crystal, space group, method, result
BiCs₃F₆, "Fm3̄m, No. 225", r2SCAN, ρ_calc 4.66 g/cm^3; formation energy with respect to competing phases 50 meV per atom; cohesive energy (E_coh) 3.75 eV atom⁻¹
Ca₃Pd₂, "R3̄, No. 148", r2SCAN, ρ_calc 4.28 g/cm^3; formation energy with respect to competing phases -18 meV per atom; cohesive energy (E_coh) 3.51 eV atom⁻¹; DOS at E_F 0.37 per eV per atom